At the r²SCAN with HSE06 band edges level, F_O in KTP-type potassium germanyl phosphate (at (0.23, 0.55, 0.69), Wyckoff 4a) shows a zero-phonon line (ZPL) for hole capture at q = -1 of 3.95 eV, a structural relaxation energy after a defect of charge -1 captures a hole of 1.95 eV, an avg. phonon energy (h⁺ capture at q = -1) of 59 meV, a classical hole capture barrier (q = -1) of 0.51 eV, a vertical emission energy for radiative hole capture by the -1 state of 2.00 eV and a free-to-bound emission linewidth at 300 K (hole capture in charge state -1) of 0.89 eV.
According to PBEsol, manganese tetraboride [Immm] has an a-axis lattice constant of 2.935 angstrom, a unit cell dimension b of 4.592 angstrom, a length of lattice vector c of 5.351 angstrom, a theoretical density of 4.521 g/cc, a mean nearest-neighbour (NN) spacing of 1.774 angstrom and a d_min(Mn–first shell) of 2.048 angstrom. Measurements on MnB4 (monoclinic) find a density of 4.45 g/cm³ (theoretical density from lattice).
At the optB86b-vdW level, PtGeTe [P2_13] shows a magnetic moment per atom of 0.0 μB/atom.
According to r2SCAN, γ-calcium metaphosphate (remark: signs depend on the cell's orientation) has a piezo coefficient d31 of -2.1 pC/N, a piezo coefficient d32 of 2.1 pC/N, a piezo coefficient d33 of 0.0 pC/N and a piezo coefficient d35 of 2.1 pC/N.
According to HSE06, YSbO4 [C2/c] has a computed smallest direct band-gap energy E_g,dir of 4.24 eV, a computed E_g (with SOC) of 4.13 eV and a computed direct band gap with SOC of 4.24 eV.
According to HSE06, La6TeI10 [P-1] has a computed smallest direct band-gap energy E_g,dir of 0.66 eV.
At the r²SCAN shifted to the HSE06 gap + SOC level, Cs6Po2O [P-3m1] shows a computed absorption threshold measured from the band-gap energy of 0.09 eV, an absorption threshold for vertical transitions at α = 10 μm⁻¹ of 2.62 eV, an α at 589 nm (direct transitions only) of 2.4 per μm and a limiting efficiency of a 0.5-micrometre-thick solar cell based on the direct absorption spectrum of 22.3 %.
According to PET-OMat-S (machine-learned potential), Pt2Th [I4/mmm] has a formation energy per atom of -1.2 eV per atom.
According to r2SCAN, the (001) surface of LaPtZn3 [Cmcm] (ending in half a plane of Zn over LaPtZn) has a displacement of surface zinc atoms away from the middle of the slab of -0.31 angstrom.
At the HSE06 level, H_i in Al2CuAgTe4 [I-4] shows an E(+/-) - E_VBM of 0.67 eV and an E_CBM - E(+/-) of 1.45 eV.
At the HSE06 + SOC level, negative charge carriers (e⁻) in AuRbF6 [R-3] (remark: The electrons are so heavy that they may hop rather than move in bands, which the calculation assumes) shows a 300 K Seebeck coefficient when doped to 1e+18 carriers per cubic centimeter of -838 μV K⁻¹, a 300 K Seebeck coefficient when doped to 1e+19 carriers per cubic centimeter of -639 μV K⁻¹, a 300 K Seebeck coefficient when doped to 1e+20 carriers per cubic centimeter of -441 μV K⁻¹ and a 300 K Seebeck coefficient when doped to 1e+21 carriers per cubic centimeter of -243 μV K⁻¹.
According to r2SCAN, SnPd3Mg2 [R-3m] has a Pd 4d orbital occupancy per atom of 9.5, a barycentre of the filled part of the Pd 4d band referenced to the Fermi energy of -3.06 eV, a Sn 5s orbital occupancy per atom of 1.4, a barycentre of the filled part of the Sn 5s band referenced to the Fermi energy of -8.16 eV, a Sn 5p orbital occupancy per atom of 3.2 and a barycentre of the filled part of the Sn 5p band referenced to the Fermi energy of -3.58 eV.